[HSE06+D3] Ba2Sr2Cu2MgScO5TeSeF (space group P4/nmm): volume of the unit cell = 528.6 Å³, number of formula units Z = 2
[DFT (r2SCAN)] CuSrBaSi (space group No. 38): volume of the unit cell (8 atoms) = 242.5 Å³, volume per atom = 30.31 Å³
[DFT (LDA)] TiO2 (space group No. 194): volume of the unit cell = 283.1 Å³, number of atoms in the cell = 12
[HSE03] Ga2Au3Cu3 (space group No. 69) (remark: doubtful: it relaxed to a cell whose proportions differ from the given one's by over 8%): volume of the unit cell (Z = 4) = 481.8 Å³, volume per atom = 15.06 Å³
[DFT (r2SCAN)] RhCaGe2 (space group No. 63): volume of the unit cell = 316.8 Å³, number of atoms in the cell = 16
[HSEsol] AgCs2SbBr6 double perovskite: volume of the unit cell = 1366 Å³, number of formula units Z = 4
[r²SCAN0] rhombohedral CsGeCl3: volume of the unit cell (hexagonal axes) = 491.8 Å³, number of atoms in the cell = 15
[DFT (r2SCAN)] In3HgC2 (space group No. 51): volume of the unit cell (Z = 4) = 521.8 Å³